First-principles data

| Crystal | Symmetry | Theory | Result |
|---|---|---|---|
| orthorhombic Sr$_{3}$Au$_{4}$Zn$_{4}$ | No. 71 | DFT-r2SCAN | n(Au 5d) per atom summed over filled states 9.8; occupied Au 5d band centre relative to E$_{F}$ -4.82 eV; n(Zn 3d) per atom summed over filled states 10; occupied Zn 3d band centre relative to E$_{F}$ -7.53 eV |
| CoSiC4O4F3 | Cmce | r2SCAN+U+rVV10 | n(Co 3d) per atom summed over filled states 7.9; occupied Co 3d band center relative to the valence band maximum -2.03 eV; n(Si 3p) per atom summed over filled states 1.1; occupied Si 3p band center relative to the valence band maximum -4.98 eV; n(C 2p) per atom summed over filled states 2.2; occupied C 2p band center relative to the valence band maximum -5.47 eV |
| trigonal CaAlSi$_{2}$ | No. 164 | DFT-r2SCAN | n(Al 3p) per atom summed over filled states 2.0; occupied Al 3p band centre relative to E$_{F}$ -4.65 eV; n(Si 3p) per atom summed over filled states 3.4; occupied Si 3p band centre relative to E$_{F}$ -3.12 eV |
| tetragonal Mn$_{3}$B$_{2}$ | No. 127 | DFT-r2SCAN | n(Mn 3d) per atom summed over filled states 5.8; occupied Mn 3d band centre relative to E$_{F}$ -2.39 eV; n(B 2p) per atom summed over filled states 2.7; occupied B 2p band centre relative to E$_{F}$ -4.67 eV |
| tetragonal SrNi$_{2}$Sb$_{2}$ | No. 129 | DFT-r2SCAN | n(Ni 3d) per atom summed over filled states 9.0; occupied Ni 3d band centre relative to E$_{F}$ -1.76 eV; n(Sb 5s) per atom summed over filled states 1.7; occupied Sb 5s band centre relative to E$_{F}$ -9.86 eV; n(Sb 5p) per atom summed over filled states 3.9; occupied Sb 5p band centre relative to E$_{F}$ -3.51 eV |
| trigonal V$_{8}$Ge$_{2}$C$_{3}$N$_{3}$ | No. 164 | DFT-r2SCAN | n(C 2p) per atom summed over filled states 3.3; occupied C 2p band centre relative to E$_{F}$ -4.61 eV; n(N 2p) per atom summed over filled states 4.2; occupied N 2p band centre relative to E$_{F}$ -5.76 eV |
| Heusler LiNi$_{2}$Sn | - | DFT-r2SCAN | n(Ni 3d) per atom summed over filled states 9.0; occupied Ni 3d band centre relative to E$_{F}$ -1.75 eV; n(Sn 5s) per atom summed over filled states 1.4; occupied Sn 5s band centre relative to E$_{F}$ -8.44 eV; n(Sn 5p) per atom summed over filled states 3.3; occupied Sn 5p band centre relative to E$_{F}$ -3.73 eV |
| La8Ir3PtAu4 | R-3m | DFT-r2SCAN | n(La 5d) per atom summed over filled states 2.1; occupied La 5d band centre relative to E$_{F}$ -2.63 eV; n(La 4f) per atom summed over filled states 0.2; occupied La 4f band centre relative to E$_{F}$ -2.33 eV; n(Ir 5d) per atom summed over filled states 8.1; occupied Ir 5d band centre relative to E$_{F}$ -2.54 eV |